DFT results

Formula, Symmetry, System, Theory, Remark, Result
molybdenite (molybdenum disulfide), P63/mmc, negative charge carriers (e⁻), r2SCAN + SOC, "The undoped crystal's own electrons and holes change the coefficient by 10 μV/K or more up to 10¹⁸ per cm³ at 900 K, and the second set's often at heavier doping and lower temperature too. Those values hang on the gap, and on giving electrons and holes the same relaxation time. r2SCAN usually makes a gap too narrow. HSE06 gives these bands a gap of 1.42 eV", absolute Seebeck coefficient S(T = 600 K) at doping level N = 1e+18 cm⁻³ -724 μV K⁻¹; absolute Seebeck coefficient S(T = 600 K) at doping level N = 1e+19 cm⁻³ -526 μV K⁻¹; absolute Seebeck coefficient S(T = 600 K) at doping level N = 1e+20 cm⁻³ -329 μV K⁻¹; absolute Seebeck coefficient S(T = 600 K) at doping level N = 1e+21 cm⁻³ -147 μV K⁻¹
hexagonal LaTeF, P-6m2, -, DFT (r2SCAN), -, electron Fröhlich coupling constant 1.05; electron-polaron binding energy Eb 30 meV; electron polaron effective mass 0.37 m0; Frohlich coupling strength for holes 1.59; polaron binding energy Ep (holes) 46 meV; h⁺ polaron eff. mass 1.2 m0
orthorhombic yttrium indium sulfide (Y3InS), Cmcm, -, r2SCAN+rVV10, -, PDOS(EF) of yttrium 4d orbitals per eV per atom of Y 0.69; PDOS(EF) of indium 5s orbitals per eV per atom of In 0.014; PDOS(EF) of indium 5p orbitals per eV per atom of In 0.27; PDOS(EF) of sulfur 3p orbitals per eV per atom of S 0.027
monoclinic ruthenium oxide (Ru2O5), C2/c, "(100)-oriented surface, slab: large", "BEEF-vdW, on RPBE's structures", -, energy of adsorption Ead of sulfur at the BEEF-vdW level -1.38 eV
(010) monoclinic Cs2BaPbV2O8 surface, P21, -, DFT (r2SCAN), -, γ_surf 0.34 J m⁻²
tetragonal MgFe2Ir4Al intermetallic, I41/amd, (110)-oriented surface, DFT (r2SCAN), -, γ_surf 2.43 J m⁻²
monoclinic Zr(PO4)F, C2/c, point defect Zr_i, hybrid DFT (HSE06), further charges may be stable, (3+/4+) level relative to the valence band maximum 3.09 eV; (3+/4+) level's depth below the conduction band minimum 3.05 eV; (2+/3+) level relative to the valence band maximum 3.38 eV; (2+/3+) level's depth below the conduction band minimum 2.75 eV; (+/2+) level relative to the valence band maximum 4.86 eV; (+/2+) level's depth below the conduction band minimum 1.28 eV
orthorhombic CaMg10Ag2 intermetallic, Fmmm, -, DFT (r2SCAN), -, shear modulus 21.3 GPa; modulus of elasticity in tension 54.9 GPa; Poisson ratio (ν) 0.29; mass per unit volume 2.82 g/cm3; bulk modulus (K) 43.2 GPa; Ranganathan–Ostoja-Starzewski anisotropy index 0.68
P-6m2 GaSe(0001) on Pa-3 MgSe2(100), -, -, r2SCAN+rVV10 with HSE06 band edges, -, Ev(GaSe) - Ev(MgSe2) 0.379 eV; Ec(GaSe) - Ec(MgSe2) -0.506 eV
orthorhombic C2H2CdIN3S, Pbcn, -, hybrid DFT (HSE06), -, calculated direct gap Eg^dir 4.46 eV; calculated band gap with SOC 4.35 eV; calculated minimum direct band gap with spin-orbit coupling 4.35 eV
orthorhombic scandium tungstate, -, element: O, DFT (r2SCAN), -, surface oxygen vacancy formation energy 4.64 eV
monoclinic barium indium germanide (Ba2InGe), P21/m, -, DFT (r2SCAN), -, calculated E_gap 0.19 eV
rhombohedral magnesium aluminum protactinium sulfide (Mg2AlPaS6), R3, -, hybrid DFT (HSE06), -, calculated direct gap Eg^dir 2.95 eV; calculated band gap with SOC 2.66 eV; calculated minimum direct band gap with spin-orbit coupling 2.85 eV
trigonal sodium silver hafnium fluoride (NaAgHfF6), P-31c, -, DFT (r2SCAN), -, formation energy relative to the convex hull 53 meV per atom; cohesive energy 4.92 eV per atom; mass per unit volume 5.08 g/cm3; ΔHf (incl. SOC) -3.182 eV per atom
In2S3, Cmc21, electrons, HSE06 + SOC, -, absolute Seebeck coefficient S(T = 600 K) at doping level N = 1e+18 cm⁻³ -370 μV K⁻¹; absolute Seebeck coefficient S(T = 600 K) at doping level N = 1e+19 cm⁻³ -183 μV K⁻¹; absolute Seebeck coefficient S(T = 600 K) at doping level N = 1e+20 cm⁻³ -55 μV K⁻¹
La3RhS2, I4/mmm, -, HSEsol+SOC, -, calculated E_gap 0.00 eV
monoclinic Sr2CoSbO6, C2/m, -, "r2SCAN+rVV10, calibrated", -, antimony-121 chemical isomer shift 8.16 mm/s
orthorhombic cesium cobalt iron selenide (Cs2CoFeSe4), Fddd, -, r2SCAN+rVV10, -, formation energy relative to the convex hull 15 meV per atom; cohesive energy 3.65 eV per atom; mass per unit volume 4.60 g/cm3
orthorhombic ordered In0.75Al0.25P0.75Sb0.25, Pmm2, "+3% biaxial strain in (100), no Poisson relaxation", PET-OMat-S+D3(BJ) (machine-learned potential), -, "elastic strain energy 20.03 meV per atom; average in-plane normal stress (+ tensile, − compressive) 3.824 GPa"
amorphous Hf0.64Al0.18Zr0.18O1.91, -, -, r2SCAN+rVV10, a learned potential made the glass, average Born effective charge of Al 3.07 e; average Born effective charge of Hf 4.94 e; average Born effective charge of O -2.43 e; average Born effective charge of Zr 5.05 e
orthorhombic calcium lanthanum copper selenide (CaLaCuSe3), Cmcm, -, r2SCAN+rVV10 and r2SCAN, -, electron Fröhlich coupling constant 1.84; electron-polaron binding energy Eb 49 meV; electron polaron effective mass 1.4 m0; Frohlich coupling strength for holes 1.94; polaron binding energy Ep (holes) 52 meV; h⁺ polaron eff. mass 1.9 m0
monoclinic potassium calcium cerium telluride (K2CaCeTe4), P2/m, -, r2SCAN+rVV10, -, ΔHf -1.53 eV per atom
Al5As4Sb, Imm2, -, DFT (r2SCAN), -, harmonic average of the effective mass of holes over crystal directions 0.340 m0
tetragonal ordered Ge0.125Si0.875, P-4m2, -, WC, -, cell volume per atom 20.4 Å3/atom